Task: estimate the r²SCAN+U result for MgGaVO4 in No. 91.
Answer: u_rms,∥c(O, 298 K) 0.067 angstrom and 298 K rms displacement ⟨u_⊥c²⟩^(1/2) of oxygen atoms 0.066 angstrom

Task: estimate the r²SCAN with HSE06 band edges result for N on P's site in Mg3P2 in Ia-3 (site 8a at 0 0 0, in the growth that favours it most).
Answer: formation energy with the Fermi level at midgap 1.20 eV

Task: estimate the r²SCAN with HSE06 band edges result for antisite N on the Al sublattice in ordered Ga0.75Al0.25N in No. 8.
Answer: (2+/+) charge transition level above the VBM 0.52 eV, (2+/+) charge transition level below the CBM 3.21 eV, (+/0) charge transition level above the VBM 2.00 eV, (+/0) charge transition level below the CBM 1.72 eV, (0/−) charge transition level above the VBM 2.24 eV and (0/−) charge transition level below the CBM 1.49 eV

Task: estimate the r²SCAN+rVV10 result for KNa2AuS2 in No. 58.
Answer: m_e*[010] 0.58 mₑ, conduction-band effective mass along c 0.65 mₑ and m_e* along a 1.0 mₑ

Task: estimate the r2SCAN meta-GGA result for LaAgZnAs2 in No. 156 (remark: without LO-TO splitting).
Answer: maximum zone-center phonon frequency (no LO-TO splitting) 187 cm⁻¹

Q: What does r2SCAN meta-GGA give for LaY2Al2 in P4/mbm?
A: The interband imaginary permittivity ε″ at 3 eV is 9.8 and the interband imaginary permittivity ε″ at 5 eV is 7.0.

Task: estimate the r²SCAN shifted to the HSE06 gap result for Ca2RuF8 in No. 12.
Answer: E_onset (direct absorption, α = 1/μm) 4.13 eV, calculated absorption onset relative to the band gap 1.23 eV, E_onset (direct absorption, α = 10/μm) 6.22 eV, direct-transition absorption coefficient α(589 nm) 0.00 per μm and ideal solar cell efficiency η (thickness L = 0.5 μm, direct absorption) 0.2 %

Q: What does r2SCAN meta-GGA give for Ca2Au4ZnSi3 in No. 115?
A: The interband imaginary permittivity ε″ at 0.5 eV is 59, the interband imaginary permittivity ε″ at 0.75 eV is 33, the interband imaginary permittivity ε″ at 1 eV is 19, the interband imaginary permittivity ε″ at 1.25 eV is 16, the interband imaginary permittivity ε″ at 1.5 eV is 15 and the interband imaginary permittivity ε″ at 2 eV is 14.

Q: What does r2SCAN meta-GGA give for SrPd4In6 in No. 121?
A: The absorption cross section per unit volume of a small sphere in water from 400 to 700 nm is 16 μm²/μm³ and the absorption cross section per unit volume of a small sphere in water from 700 to 1350 nm is 5.2 μm²/μm³.

Q: What does PET-OMat-S (machine-learned potential) give for La3FeSb in No. 99?
A: The lowest zone-center optical phonon frequency (negative if imaginary) is 50.08 cm⁻¹.

Q: What does r2SCAN meta-GGA give for TaNb2Au in No. 99?
A: The EFG V_zz (Ta) is 9.15 ×10²¹ V/m², the asymmetry parameter of the electric field gradient at Ta is 0.00, the Ta quadrupolar coupling constant C_Q (absolute value) is 701 MHz and the max. NQR freq. (Ta) is 150 MHz.

Task: estimate the r2SCAN meta-GGA result for Ba2CuAu3As4 in No. 115.
Answer: 5p orbital population per Ba atom (occupied states) 6.0, centroid of the occupied Ba 5p PDOS (E_F = 0) -13.61 eV, 3d orbital population per Cu atom (occupied states) 9.8, centroid of the occupied Cu 3d PDOS (E_F = 0) -2.56 eV, 5d orbital population per Au atom (occupied states) 9.6 and centroid of the occupied Au 5d PDOS (E_F = 0) -4.95 eV

Q: What does r2SCAN meta-GGA give for Zr6Co2Ag in No. 71?
A: The 4d orbital population per Zr atom (occupied states) is 3.1, the centroid of the occupied Zr 4d PDOS (E_F = 0) is -1.75 eV, the 3d orbital population per Co atom (occupied states) is 7.9, the centroid of the occupied Co 3d PDOS (E_F = 0) is -2.09 eV, the 4d orbital population per Ag atom (occupied states) is 9.7 and the centroid of the occupied Ag 4d PDOS (E_F = 0) is -5.47 eV.

Q: What does DFT (PBEsol) give for FeIr2Zn in R-3m (spins tetrahedral) (remark: doubtful)?
A: The density of states within about 0.4 eV of the Fermi energy is 0.924 states/eV per atom and the relative energy ΔE (FM start = 0) is 73.29 meV per Fe atom.

Q: What does r2SCAN meta-GGA give for ScMgNiZn in F-43m?
A: The R(450 nm) is 42 %, the R(550 nm) is 42 %, the R(633 nm) is 56 % and the R(650 nm) is 57 %.

Q: What does HSE06 hybrid DFT give for Ti8Si2C3N in No. 8 (+3% shear strain between [001] and [010])?
A: The calculated VBM–CBM gap is 0.00 eV.

Task: estimate the r2SCAN meta-GGA result for a Hf2PbB(10-10) slab in No. 194.
Answer: vacuum work function 4.01 eV

Q: What does r2SCAN meta-GGA give for MnPt6Au in No. 123?
A: The ρλ figure of merit along the worst transport axis is 11.8 ×10⁻¹⁶ Ω m².

Task: estimate the r2SCAN meta-GGA result for beta-Mo2N.
Answer: Drude plasma energy ħΩ_p 5.24 eV, √⟨v_F²⟩ 4.38 ×10⁵ m/s, bulk resistivity × electron mean free path 8.29 ×10⁻¹⁶ Ω m², plasma frequency along the direction where it is lowest 5.03 eV, largest intraband plasma frequency 5.34 eV and resistivity × MFP along the best axis 7.99 ×10⁻¹⁶ Ω m²

Q: What does r²SCAN+U give for LuTiO3 in Cc?
A: The hole effective mass along the b axis is 15 mₑ, the hole effective mass along [101] is 27 mₑ and the m_h* at 7° from [10−1] is 33 mₑ.

Task: estimate the r²SCAN+rVV10 shifted to the HSE06 gap result for TaO2Br in Cmcm.
Answer: long-wavelength refractive index 2.22, optical permittivity ε_opt 4.95, n(589 nm) 2.32, long-wavelength birefringence 0.112, optical anisotropy Δn (589 nm) 0.144 and constringence 15

Task: estimate the r2SCAN meta-GGA result for GeF3 in No. 225.
Answer: energy above the ground-state hull 34 meV/atom, cohesive energy 4.03 eV/atom and calculated density 3.30 g/cc

Task: estimate the r2SCAN meta-GGA result for PtAu5 in No. 12.
Answer: G-modulus 23.7 GPa, E 68.0 GPa, Poisson's ratio 0.43, calculated density 19.1 g/cc, bulk modulus (K) 168 GPa and universal anisotropy 1.7

Q: What does MACE-MPA-0 (machine-learned potential) give for Zr5Te in No. 65 (at 8 GPa)?
A: The lowest zone-center optical phonon frequency (negative if imaginary) is 49.86 cm⁻¹.